With r2SCAN+D3(BJ)-ATM, we obtain for monoclinic YSc<sub>3</sub>Al<sub>4</sub>O<sub>12</sub> [No. 6] a cell volume V of 189.4 Å³ and a number of formula units Z of 1.

Calculations on orthorhombic WAlS<sub>4</sub> [No. 47] with PET-OMAD-S (machine-learned potential) yield a cell volume V of 220.4 Å³ and a number of atoms in the cell of 12.

With r²SCAN, we obtain for Ag3PS4 [Pmn21] a cell volume V of 340.9 Å³ and a number of atoms in the cell of 16.

With r²SCAN, we obtain for rhombohedral RuPt<sub>2</sub>Al<sub>4</sub> [No. 166] a cell volume V (hexagonal axes) of 316.6 Å³ and a number of formula units Z of 3.

Calculations on orthorhombic RaMg<sub>2</sub>S<sub>3</sub> [No. 71] with GGA-PBEsol yield a cell volume V of 279.5 Å³ and a number of atoms in the cell of 12.

Calculations on orthorhombic AgRhGeS<sub>4</sub> [No. 74] with WC yield a cell volume V (28 atoms) of 517.6 Å³ and a volume per atom of 18.48 Å³.

Calculations on hexagonal ordered Cd<sub>0.5</sub>Mg<sub>0.5</sub>Se [No. 187] with rev-vdW-DF2 yield a cell volume V of 241.1 Å³ and a number of atoms in the cell of 8.

With GGA-PBE, we obtain for orthorhombic Li<sub>4</sub>MgBi<sub>2</sub> [No. 24] a cell volume V (Z = 4) of 629.2 Å³.